{"formula": "D0a Ni3Ta", "xc": "PBE", "unit cell volume (8 atoms) [Å³]": 98.95}
{"formula": "HfO2SSn", "sg": "P4/mmm", "xc": "PBEsol", "unit cell volume (5 atoms) [Å³]": 84.20}
{"formula": "NaP3Zn4", "sg": "C2/m", "xc": "MACE-MPA-0 (machine-learned potential)", "unit cell volume (Z = 2) [Å³]": 304.6}
{"formula": "Sn2CGe", "sg": "Cm", "xc": "PBE", "unit cell volume (Z = 4) [Å³]": 358.9, "volume per atom [Å³]": 22.43}
{"formula": "BiHo", "sg": "Fm-3m", "xc": "PBEsol", "unit cell volume (8 atoms) [Å³]": 247.7, "volume per atom [Å³]": 30.96}
{"formula": "Ag2SSnTe2", "sg": "Cmc21", "xc": "r2SCAN+D3(BJ)", "unit cell volume [Å³]": 709.6, "number of atoms in the cell": 24}
{"formula": "B4Mo3Ta2", "sg": "P-6m2", "xc": "PBE", "unit cell volume [Å³]": 205.4, "number of formula units Z": 2}
{"formula": "O2PbSn", "sg": "Pma2", "xc": "rev-vdW-DF2", "unit cell volume [Å³]": 150.2, "number of formula units Z": 2}